## CuAlBr4 (P-42c), interstitial Cu, in equilibrium with the phases into which the crystal would decompose
r2SCAN+rVV10 with HSE06 band edges results
E$_f$(q = +1, E$_F$ = E$_{VBM}$): -0.24 eV
E$_f$(q = 0, E$_F$ = E$_{VBM}$): 2.56 eV
E$_f$(q = -1, E$_F$ = E$_{VBM}$): 5.05 eV

## Cd8Te7Se (F-43m), N on Te's site, site 4a at 0 0 0, in the growth that favours it most
r2SCAN+rVV10 with HSE06 band edges results
E$_f$(q = +1, E$_F$ = E$_{VBM}$): 4.02 eV
E$_f$(q = 0, E$_F$ = E$_{VBM}$): 3.37 eV
E$_f$(q = -1, E$_F$ = E$_{VBM}$): 3.45 eV

## orthorhombic BiSbSe3 (Pnma), Se on Sb's site, in the growth that favours it most
r2SCAN+rVV10 with HSE06 band edges results
E$_f$(q = +1, E$_F$ = E$_{VBM}$): 0.24 eV
E$_f$(q = 0, E$_F$ = E$_{VBM}$): 0.97 eV
E$_f$(q = -1, E$_F$ = E$_{VBM}$): 1.78 eV

## hafnium(IV) nitride (C2/m), S substitutional on N (S$_{N}$), most favourable growth environment for this defect, position 4i, (x, y, z) = (0.15, 0, 0.34)
r2SCAN with HSE06 band edges results
remark: further charges may be stable
E$_f$(q = +1, E$_F$ = E$_{VBM}$): -0.03 eV
E$_f$(q = 0, E$_F$ = E$_{VBM}$): 1.85 eV

## V$_2$Zn$_4$O$_9$ (P2$_1$), Al substitutional on Zn (Al$_{Zn}$), 2a (0.28, 0.7, 0.39), allowed μ$_i$ giving the lowest defect ΔH$_f$
r2SCAN with HSE06 band edges results
remark: further charges may be stable
E$_f$(q = +1, E$_F$ = E$_{VBM}$): -2.28 eV

## luzonite (Cu$_3$AsS$_4$), As self-interstitial (As$_{i}$), Δμ at the growth limit of lowest defect ΔH$_f$
r2SCAN with HSE06 band edges results
remark: further charges may be stable
E$_f$(q = +1, E$_F$ = E$_{VBM}$): 2.67 eV

## Rb2Li14Pb3O14 (Immm), N on O's site, site 8l at 0 0.19 0.37, in the growth that favours it most
r2SCAN with HSE06 band edges results
remark: further charges may be stable
E$_f$(q = +3, E$_F$ = E$_{VBM}$): 1.75 eV
E$_f$(q = +2, E$_F$ = E$_{VBM}$): 2.53 eV
E$_f$(q = +1, E$_F$ = E$_{VBM}$): 3.64 eV
E$_f$(q = 0, E$_F$ = E$_{VBM}$): 4.66 eV
E$_f$(q = -1, E$_F$ = E$_{VBM}$): 6.58 eV

## sillenite-type bismuth silicon oxide, Pb substitutional on Bi (Pb$_{Bi}$), Δμ at the growth limit of lowest defect ΔH$_f$
r2SCAN with HSE06 band edges results
remark: further charges may be stable
E$_f$(q = 0, E$_F$ = E$_{VBM}$): 1.20 eV
E$_f$(q = -1, E$_F$ = E$_{VBM}$): 2.02 eV

## cubic barium fluoride, Cl substitutional on F (Cl$_{F}$), Δμ at the growth limit of lowest defect ΔH$_f$
r2SCAN with HSE06 band edges results
remark: further charges may be stable
E$_f$(q = +1, E$_F$ = E$_{VBM}$): -0.35 eV
E$_f$(q = 0, E$_F$ = E$_{VBM}$): 1.33 eV
E$_f$(q = -1, E$_F$ = E$_{VBM}$): 9.90 eV

## neodymium iodate (P2$_1$/c), Zr substitutional on Nd (Zr$_{Nd}$), at the chemical potentials of the host's decomposition phases
r2SCAN with HSE06 band edges results
E$_f$(q = +1, E$_F$ = E$_{VBM}$): -0.41 eV
E$_f$(q = 0, E$_F$ = E$_{VBM}$): 3.14 eV
E$_f$(q = -1, E$_F$ = E$_{VBM}$): 5.96 eV

## silver aluminate (Pna2$_1$), Al vacancy (V$_{Al}$), at the chemical potentials of the host's decomposition phases
r2SCAN with HSE06 band edges results
E$_f$(q = -2, E$_F$ = E$_{VBM}$): 7.09 eV
E$_f$(q = -3, E$_F$ = E$_{VBM}$): 9.75 eV

## C$_2$H$_4$K$_2$N$_2$O$_5$ (P2$_1$/c), H vacancy (V$_{H}$), 4e (0.41, 0.15, 1.01), μ$_i$ from equilibrium with the host's decomposition phases
r2SCAN+rVV10 with HSE06 band edges results
E$_f$(q = 0, E$_F$ = E$_{VBM}$): 1.66 eV
E$_f$(q = -1, E$_F$ = E$_{VBM}$): 4.01 eV

## AlSiSe$_3$ (P-31m), S substitutional on Se (S$_{Se}$), Δμ at the growth limit of lowest defect ΔH$_f$
r2SCAN+rVV10 with HSE06 band edges results
E$_f$(q = 0, E$_F$ = E$_{VBM}$): 0.19 eV
E$_f$(q = -1, E$_F$ = E$_{VBM}$): 2.85 eV
E$_f$(q = -2, E$_F$ = E$_{VBM}$): 4.60 eV

## aluminum tetraoxycarbide (Cmc2$_1$), Al on the C site (Al$_{C}$), Δμ at the growth limit of lowest defect ΔH$_f$
r2SCAN with HSE06 band edges results
remark: further charges may be stable
E$_f$(q = +2, E$_F$ = E$_{VBM}$): 1.26 eV
E$_f$(q = +1, E$_F$ = E$_{VBM}$): 3.37 eV
E$_f$(q = 0, E$_F$ = E$_{VBM}$): 7.02 eV
E$_f$(q = -1, E$_F$ = E$_{VBM}$): 10.40 eV

## Cd$_2$Na$_{14}$O$_9$ (P-3), Tb substitutional on Na (Tb$_{Na}$), at (0.04, 0.36, 0.09), Wyckoff 6g, synthesis conditions most conducive to this defect
r2SCAN with HSE06 band edges results
remark: further charges may be stable
E$_f$(q = +2, E$_F$ = E$_{VBM}$): -2.16 eV

## Ga$_2$BaSi$_2$O$_8$ (C2/c), Al substitutional on Si (Al$_{Si}$), 8f site at (0.14, 0.07, 0.9), most favorable growth conditions for the defect
r2SCAN with HSE06 band edges results
remark: further charges may be stable
E$_f$(q = +2, E$_F$ = E$_{VBM}$): 1.11 eV
E$_f$(q = +1, E$_F$ = E$_{VBM}$): 1.93 eV
E$_f$(q = 0, E$_F$ = E$_{VBM}$): 2.67 eV
E$_f$(q = -1, E$_F$ = E$_{VBM}$): 3.98 eV

## 4H-Ge (P63/mmc), interstitial Ge, in the growth that favours it most
r2SCAN with HSE06 band edges results
remark: further charges may be stable
E$_f$(q = +2, E$_F$ = E$_{VBM}$): 3.29 eV
E$_f$(q = +1, E$_F$ = E$_{VBM}$): 3.71 eV
E$_f$(q = 0, E$_F$ = E$_{VBM}$): 3.21 eV

## 15R-silicon carbide (R3m), Ti substitutional on Si (Ti$_{Si}$), 3a (0, 0, 0.27), allowed μ$_i$ giving the lowest defect ΔH$_f$
r2SCAN with HSE06 band edges results
E$_f$(q = 0, E$_F$ = E$_{VBM}$): 2.37 eV
E$_f$(q = -1, E$_F$ = E$_{VBM}$): 5.54 eV
E$_f$(q = -2, E$_F$ = E$_{VBM}$): 9.07 eV

## double perovskite SmSr$_2$SbO$_6$, Li substitutional on Sr (Li$_{Sr}$), Δμ at the growth limit of lowest defect ΔH$_f$
r2SCAN with HSE06 band edges results
E$_f$(q = +1, E$_F$ = E$_{VBM}$): 2.16 eV
E$_f$(q = 0, E$_F$ = E$_{VBM}$): 2.29 eV
E$_f$(q = -1, E$_F$ = E$_{VBM}$): 3.38 eV

## lead fluoride sulfate (C2/c), F vacancy (V$_{F}$), Δμ at the growth limit of lowest defect ΔH$_f$
r2SCAN with HSE06 band edges results
remark: further charges may be stable
E$_f$(q = +1, E$_F$ = E$_{VBM}$): -1.72 eV
E$_f$(q = 0, E$_F$ = E$_{VBM}$): 1.71 eV
E$_f$(q = -1, E$_F$ = E$_{VBM}$): 4.93 eV

## Nb$_2$PS$_{10}$ (P2$_1$2$_1$2), S vacancy (V$_{S}$), 4c position, (x, y, z) = (0.17, 0.11, 0.6), growth chemical potentials minimizing the defect's E$_{form}$
r2SCAN+rVV10 with HSE06 band edges results
remark: From another starting structure this defect rearranged the whole cell, so a lower form exists, its energies are upper limits, and its levels may be wrong
E$_f$(q = 0, E$_F$ = E$_{VBM}$): 0.81 eV
E$_f$(q = -1, E$_F$ = E$_{VBM}$): 2.95 eV
E$_f$(q = -2, E$_F$ = E$_{VBM}$): 5.33 eV

## Cu2HgSiSe3S (Cm), Se vacancy, site 2a at 0.64 0 0.21, in the growth that favours it most
r2SCAN with HSE06 band edges results
E$_f$(q = +2, E$_F$ = E$_{VBM}$): 1.20 eV
E$_f$(q = +1, E$_F$ = E$_{VBM}$): 2.14 eV
E$_f$(q = 0, E$_F$ = E$_{VBM}$): 1.38 eV
E$_f$(q = -1, E$_F$ = E$_{VBM}$): 2.32 eV
E$_f$(q = -2, E$_F$ = E$_{VBM}$): 3.71 eV

## MgCd4Te5 (R3m), interstitial Te, in the growth that favours it most
r2SCAN+rVV10 with HSE06 band edges results
E$_f$(q = +2, E$_F$ = E$_{VBM}$): 1.48 eV
E$_f$(q = +1, E$_F$ = E$_{VBM}$): 1.58 eV
E$_f$(q = 0, E$_F$ = E$_{VBM}$): 1.71 eV
E$_f$(q = -1, E$_F$ = E$_{VBM}$): 3.86 eV
E$_f$(q = -2, E$_F$ = E$_{VBM}$): 5.75 eV

## Ga$_5$Bi$_3$O$_{12}$ (Ia-3d), Ga self-interstitial (Ga$_{i}$), Δμ at the growth limit of lowest defect ΔH$_f$
r2SCAN with HSE06 band edges results
remark: further charges may be stable
E$_f$(q = +3, E$_F$ = E$_{VBM}$): -2.51 eV
E$_f$(q = +1, E$_F$ = E$_{VBM}$): 3.32 eV

## CdMgTeSe (R3m), Al substitutional on Mg (Al$_{Mg}$), Δμ at the growth limit of lowest defect ΔH$_f$
r2SCAN+rVV10 with HSE06 band edges results
remark: further charges may be stable
E$_f$(q = +1, E$_F$ = E$_{VBM}$): -0.62 eV
E$_f$(q = -1, E$_F$ = E$_{VBM}$): 3.17 eV

## BeCu$_2$SiTe$_4$ (I-42m), Li substitutional on Be (Li$_{Be}$), Δμ at the growth limit of lowest defect ΔH$_f$
r2SCAN+rVV10 with HSE06 band edges results
E$_f$(q = 0, E$_F$ = E$_{VBM}$): 0.30 eV
E$_f$(q = -1, E$_F$ = E$_{VBM}$): 0.33 eV

## Bi$_2$GeS$_4$ (R-3m), S vacancy (V$_{S}$), 6c position, (x, y, z) = (0, 0, 0.13), growth chemical potentials minimizing the defect's E$_{form}$
r2SCAN+rVV10 with HSE06 band edges results
remark: further charges may be stable; By its imaginary polar vibration the perfect crystal would distort at 0 K, and these numbers are for the undistorted form
E$_f$(q = +2, E$_F$ = E$_{VBM}$): -1.05 eV
E$_f$(q = 0, E$_F$ = E$_{VBM}$): 1.09 eV

## Al$_7$ScN$_8$ (Cm), Tm substitutional on Sc (Tm$_{Sc}$), Δμ at the growth limit of lowest defect ΔH$_f$
r2SCAN with HSE06 band edges results
E$_f$(q = +1, E$_F$ = E$_{VBM}$): -0.03 eV
E$_f$(q = 0, E$_F$ = E$_{VBM}$): 0.69 eV
E$_f$(q = -1, E$_F$ = E$_{VBM}$): 6.30 eV
E$_f$(q = -2, E$_F$ = E$_{VBM}$): 12.11 eV

## stannite copper cadmium tin selenide (I-42m), H interstitial defect (H$_{i}$), Δμ at the growth limit of lowest defect ΔH$_f$
r2SCAN with HSE06 band edges results
E$_f$(q = +1, E$_F$ = E$_{VBM}$): 1.02 eV
E$_f$(q = 0, E$_F$ = E$_{VBM}$): 1.62 eV
E$_f$(q = -1, E$_F$ = E$_{VBM}$): 2.67 eV

## ottemannite tin sesquisulfide (Pnma), P substitutional on S (P$_{S}$), 4c position, (x, y, z) = (0.02, 0.25, 0.39), growth chemical potentials minimizing the defect's E$_{form}$
r2SCAN+rVV10 with HSE06 band edges results
remark: further charges may be stable
E$_f$(q = +1, E$_F$ = E$_{VBM}$): 1.53 eV
E$_f$(q = -1, E$_F$ = E$_{VBM}$): 1.41 eV

## LiBeN (P21/c), O on N's site, in the growth that favours it most
r2SCAN with HSE06 band edges results
E$_f$(q = +1, E$_F$ = E$_{VBM}$): -1.96 eV

## SnB$_2$O$_3$F$_2$ (P31m), Sb substitutional on Sn (Sb$_{Sn}$), Δμ at the growth limit of lowest defect ΔH$_f$
r2SCAN+rVV10 with HSE06 band edges results
remark: further charges may be stable
E$_f$(q = +1, E$_F$ = E$_{VBM}$): -1.81 eV
E$_f$(q = 0, E$_F$ = E$_{VBM}$): 1.69 eV
E$_f$(q = -1, E$_F$ = E$_{VBM}$): 6.02 eV
E$_f$(q = -2, E$_F$ = E$_{VBM}$): 10.31 eV
E$_f$(q = -3, E$_F$ = E$_{VBM}$): 14.60 eV